DFT results

When BaSnS2 (#14) is calculated with r2SCAN, the total magnetic moment per formula unit is 0.00 μB.
When epsilon-HFeO2 (#31) is calculated with LDA (remark: other calculations of this phase find no net moment), the net moment per formula unit is 2.6 μB.